DFT results

Cu<sub>3</sub>Ir<sub>4</sub>O<sub>12</sub> (copper iridium oxide) in Im-3, no. 204 | r2SCAN | sizes of spin moments (with spin-orbit coupling, Cu): 0.38 μB
monoclinic F6RuTl2 in C2/m, #12 | r2SCAN | sizes of spin moments (with spin-orbit coupling, Ru): 1.15 μB